First-principles data

zinc-blende Sn0.5Ge0.5 / GFN1-xTB (tight binding) / unit cell volume (8 atoms) 226.3 Å³ / volume per atom 28.28 Å³
In4GaAlAs5P in Cm / PET-OMat-S (machine-learned potential) / unit cell volume (24 atoms) 648.3 Å³